First-principles data

Crystal	Symmetry	Method	r2SCAN electron-phonon resistivity at 300 K in the lowest-resistivity direction, including any SOC correction [μΩ·cm]
Sr<sub>2</sub>Ag	C2/m, No. 12	r2SCAN	18.70